Calculated properties

the ytterbium bismuth telluride Yb$_2$BiTe (No. 166) was studied in SevenNet-l3i5 (machine-learned potential) (remark: without LO-TO splitting), where its highest zone-center phonon equals 108 cm⁻¹.